* Mg2VF6 (P42/mnm): r2SCAN+U effective density of valence states at 300 K 9.9e+20 per cm³, distance to the next valence band of its spin 0.00 eV
* CsNiRhBr₆ (P312): r2SCAN+U+rVV10 effective density of valence states at 300 K 1.6e+21 per cm³, distance to the next valence band of its spin 0.00 eV, distance to the valence top of the other spin 0.00 eV